HSE06+D3 gives KLiSb2O6 in R3 a theoretical band gap of 2.63 eV. r²SCAN gives cubic lithium metal in Im$\bar{3}$m a theoretical band gap of 0.00 eV. In the lab, it shows a band gap of 0 eV (bcc, a metal, no gap).